{"compound": "intermetallic Hf2Pd3Cu2", "space_group": "C2/m", "method": "r2SCAN meta-GGA", "real dielectric function ε1(633 nm)": 5.6, "imaginary relative permittivity (2nk) at 633 nm": 19}
{"compound": "BaYTe2 (barium yttrium telluride)", "space_group": "R-3m", "method": "DFT-LDA", "computed band gap [eV]": 0.00}
{"compound": "langasite-type Ba3Ga3Si2TaO14", "method": "GGA-PBEsol", "computed largest energy gap near the Fermi level [eV]": 3.859, "computed HOMO-LUMO energy gap ΔEHL [eV]": 3.859}
{"compound": "C15H11BrO2S", "space_group": "P-1", "method": "HSE06 hybrid DFT", "computed band gap [eV]": 3.55}